{"compound": "CdHg4STe4", "space_group": "Imm2", "method": "PET-OMat-S (machine-learned potential)", "volume of the conventional unit cell [Å³]": 692.6, "number of atoms in the cell": 20, "volume per atom [Å³]": 34.63}
{"compound": "LiAgCuTaTe4", "space_group": "#16", "method": "HSE", "volume of the conventional unit cell [Å³]": 257.8, "number of atoms in the cell": 8}
{"compound": "GeSiC", "space_group": "#156", "method": "PET-OMAD-S (machine-learned potential)", "volume of the conventional unit cell (Z = 2) [Å³]": 83.84, "volume per atom [Å³]": 13.97}
{"compound": "Y3MgCo2", "space_group": "#123", "method": "r²SCAN", "volume of the conventional unit cell (6 atoms) [Å³]": 135.0}
{"compound": "In2PAs", "space_group": "F-43m", "method": "PET-OMat-S+D3(BJ) (machine-learned potential)", "volume of the conventional unit cell (64 atoms) [Å³]": 1731}
{"compound": "Pt2GaB", "space_group": "#38", "method": "GGA-PBE", "volume of the conventional unit cell [Å³]": 107.6, "number of atoms in the cell": 8, "volume per atom [Å³]": 13.45}
{"compound": "PdNbO4", "space_group": "#44", "method": "r²SCAN", "volume of the conventional unit cell [Å³]": 351.8, "number of atoms in the cell": 24, "volume per atom [Å³]": 14.66}
{"compound": "CdLa2MnO6", "space_group": "#148", "method": "GGA-PBEsol", "volume of the conventional unit cell (hexagonal axes, 30 atoms) [Å³]": 380.3}
{"compound": "InAl6P7", "space_group": "#44", "method": "HSE", "volume of the conventional unit cell (Z = 2) [Å³]": 592.7}
{"compound": "TaWO5", "space_group": "#51", "method": "GGA-PBE", "volume of the conventional unit cell (14 atoms) [Å³]": 177.9}
{"compound": "WIr5", "space_group": "Cmmm", "method": "SevenNet-0 (machine-learned potential)", "volume of the conventional unit cell [Å³]": 177.5, "number of atoms in the cell": 12}
{"compound": "LiCuO2", "space_group": "I41/amd", "method": "r²SCAN+U+rVV10", "volume of the conventional unit cell [Å³]": 286.4, "number of formula units Z": 8, "volume per atom [Å³]": 8.950}
{"compound": "zinc-blende PbS", "method": "r²SCAN", "volume of the conventional unit cell (8 atoms) [Å³]": 287.9}
{"compound": "Ti2Te3", "space_group": "R-3", "method": "HSE", "volume of the conventional unit cell (hexagonal axes) [Å³]": 739.2, "number of atoms in the cell": 30}
{"compound": "Y2ScInSb4", "space_group": "#119", "method": "r²SCAN", "volume of the conventional unit cell [Å³]": 464.3, "number of atoms in the cell": 16, "volume per atom [Å³]": 29.02}
{"compound": "NbNi2Ga", "space_group": "#123", "method": "GGA-PBEsol", "volume of the conventional unit cell [Å³]": 51.12, "number of formula units Z": 1}